Simulation summary

r2SCAN+rVV10 gives Bi$_{4}$O$_{7}$ (space group No. 33) a ΔH$_{f}$ of -1.3 eV atom⁻¹. r2SCAN meta-GGA gives ZnSnSb2 (space group I-42d) a total magnetic moment per atom of 0.0 μB per atom. r2SCAN meta-GGA gives NaNbWO6 (space group P1) a ρ of 5.72 g/cm3 and a cohesive energy per atom of 6.16 eV atom⁻¹. DFT (PBEsol) gives AgAl$_{4}$ (space group No. 139) a density of states N(E) averaged over approximately E$_{F}$ ± 0.2 eV of 0.331 states/eV per atom, a direction-averaged Drude plasma frequency of 9.099 eV, a ħω_p,ab of 9.787 eV, a c-axis unscreened plasma energy of 7.539 eV, a directionally averaged resistivity–mean free path product of 7.424 10⁻¹⁶ Ω m² and an ab-plane ρ × λ of 6.563 10⁻¹⁶ Ω m².